DFT results

Calculations on As₂Se₂Te [C2/m, no. 12] with r2SCAN+rVV10 yield a calculated band gap of 0.72 eV. When As2Se2Te (amorphous) is measured, the optical gap is 1.0 eV (298 K, glass; edge at 15% transmission, 0.178 cm thick (absorption about 8 cm-1), optical transmission). Calculations on an O self-interstitial in B₅O₁₂Tm₃ [Pmna, no. 53] with DFT-HSE06 (remark: 4f levels left out) yield a transition level above valence band (-1/-2) of 4.01 eV and a transition level below conduction band (-1/-2) of 3.16 eV. Calculations on NbW₄Zr [F4̄3m, no. 216] with DFT-r2SCAN yield a volume of 17.9 Å³ per atom. Calculations on CoFe₅Ta₆ [Immm, no. 71] with DFT-r2SCAN yield a magnetisation of 0.45 T and a spin polarisation at Fermi level of 66 %. Calculations on a P4/nmm BaHfN₂(001)/F4̄3m indium antimonide (100) junction with r2SCAN+rVV10 with HSE06 band edges yield a valence offset (film less substrate) of -0.85 eV and a conduction offset (film less substrate) of 1.20 eV. Calculations on In2CrZr2S6 [C2/m] with r2SCAN shifted to the HSE06 gap yield a refractive index at 589 nm (along a) of 2.74, a refractive index at 589 nm (along b) of 2.98 and a refractive index at 589 nm (perpendicular to the ab plane) of 3.42. With DFT-r2SCAN, we obtain for the (10-11) surface of PdAuBi2 [P-3m1] (ending in half a plane of Pd over Bi) an outer atoms move out from slab middle (Pd) of -0.62 Å. With DFT-HSE06, we obtain for Sr2IF3 [C2/m] a calculated least direct gap of 5.29 eV, a calculated band gap with spin-orbit coupling of 4.96 eV and a calculated least direct gap with spin-orbit coupling of 4.96 eV. Calculations on B₂GeMgO₆ [C2/c, no. 15] with r2SCAN shifted to the HSE06 gap yield a refractive index at long wavelengths of 1.73, an electronic permittivity of 2.98, a refractive index at 589 nm of 1.74, a birefringence at long wavelengths of 0.060, a birefringence at 589 nm of 0.061 and a Abbe number of 78. Calculations on Fd3̄m carbon(100) grown on I4/mcm silver tetrafluoroaurate (100) with r2SCAN+rVV10 yield a shortest distance across of 1.36 Å. Calculations on AsBa₂GeP [P2₁/m, no. 11] with r2SCAN+rVV10 yield a field gradient Vzz (Ge) of 8.25 ×10²¹ V/m², a field gradient's asymmetry (Ge) of 0.80, a quadrupole coupling size (Ge) of 39.1 MHz, a highest NQR line (Ge) of 6.17 MHz, a field gradient Vzz (As) of 20.9 ×10²¹ V/m² and a field gradient's asymmetry (As) of 0.48. Calculations on NVZr [P3m1, no. 156] with DFT-HSE06 yield an elastic constant C13 of 119.6 GPa, an elastic constant C33 of 406.6 GPa, an elastic constant C44 of 66.08 GPa, a Poisson's ratio (Hill average) of 0.321, a longitudinal speed of sound in a polycrystal of 7.023 km/s and a transverse speed of sound in a polycrystal of 3.605 km/s. Calculations on ZrRhIrGa [I-4m2] with DFT-r2SCAN yield a states at the Fermi level of 0.23 per eV per atom. With DFT-HSE06, we obtain for K₂Nd₂PaSe₆ [C2/m, no. 12] (remark: 4f levels left out) a calculated band gap of 2.01 eV. Calculations on a (011̄2)-oriented surface of F₃Ni [R3̄, no. 148] (top layer F, then 2 F, from the bulk band edges) with DFT-HSE06 yield a surface ionization energy of 10.40 eV. Calculations on AsCoMnO₆ [C2/c, no. 15] with r2SCAN+U yield an electrons per atom (filled shells, As 4p) of 1.1, a band centre from the valence band top (filled shells, As 4p) of -5.79 eV, an electrons per atom (filled shells, O 2p) of 5.0 and a band centre from the valence band top (filled shells, O 2p) of -3.08 eV.